Calculated properties

ZrNb2C2 (Immm) / r²SCAN / electron-phonon resistivity at 300 K: 18 micro-ohm cm